When Ti(NO3)4 [P21/c] is calculated with r2SCAN+rVV10, the formation energy per atom is -0.81 eV/atom.
When MgPd2Cu [Fm-3m] is calculated with DFT-r2SCAN, the formation energy per atom is -0.48 eV/atom.
When CuIrO3 [P-1] is calculated with DFT-r2SCAN, the formation energy per atom is -0.73 eV/atom.
We ran DFT-PBEsol on BaZnIn [C2/m] and found that its formation energy per atom is -0.34 eV/atom.
We ran r2SCAN+rVV10 on Pt2CrO7 [P21/c] and found that its formation energy per atom is -1.03 eV/atom.
When monoclinic B2TeF6 [P21, No. 4] is calculated with r2SCAN+rVV10, the formation energy per atom is -2.64 eV/atom.
When triclinic SrB4O6F2 [P-1, No. 2] is calculated with DFT-r2SCAN, the formation energy per atom is -2.96 eV/atom.
We ran DFT-PBEsol on monoclinic CdAuTlS2 [P2/c, No. 13] and found that its formation energy per atom is -0.33 eV/atom.
When monoclinic Ti6Cs2O6N3 [P21/c, No. 14] is calculated with DFT-r2SCAN, the formation energy per atom is -2.52 eV/atom.
We ran r2SCAN+rVV10 on monoclinic PdSiSe3 [C2/m, No. 12] and found that its formation energy per atom is -0.46 eV/atom.
When hexagonal HfVS4 [P-6m2, No. 187] is calculated with DFT (LDA) (remark: doubtful: it includes the strain energy of another functional's geometry), the formation energy per atom is -1.18 eV/atom.
When rhombohedral Ag6SbF12 [R-3, No. 148] is calculated with DFT-r2SCAN, the formation energy per atom is -1.61 eV/atom.
When triclinic Ni3CuCs4As4 [P1, No. 1] is calculated with DFT-r2SCAN, the formation energy per atom is -0.43 eV/atom.
When orthorhombic InHgCsF6 [Imma, No. 74] is calculated with DFT-r2SCAN, the formation energy per atom is -2.47 eV/atom.
When rhombohedral AgSbTe2 [R-3m, No. 166] is calculated with r2SCAN+rVV10, the formation energy per atom is -0.10 eV/atom. Measurements on AgSbTe2 (Fm-3m) find a formation enthalpy of -44.5 kJ/mol (298 K, EMF).
When cubic Fe4NbZr [F-43m, No. 216] is calculated with DFT-r2SCAN, the formation energy per atom is -0.09 eV/atom.